Calculated properties

[r2SCAN0] Sr3SiO5 in P4/ncc: total magnetic moment = 0.00 μB per formula unit
[HSEsol] BiCuTeBr2 in P3m1: net moment = 0.00 μB/formula unit
[r2SCAN+U] Rb2MnO4 in Pnma (remark: the magnetic order is undecided): net magnetic moment = 1.00 μB per formula unit
[optB86b-vdW] GaSnSbSiS6 in P-1: total magnetic moment = 0.00 μB/formula unit
[RPBE] Co3NiCu3Zn in P-6m2 (remark: another spin order may be lower): total spin moment per formula unit = 4.96 μB
[revPBE] ZrTi2VO8 in Cmm2 (remark: another spin order may be lower): net magnetic moment = 1.00 μB per formula unit
[r²SCAN] Ag2TiSe3 in C2/m: magnetic moment per formula unit = 0.00 μB
[r²SCAN] Co3Mn10N13 in R3m: total magnetic moment per formula unit = 0.00 μ_B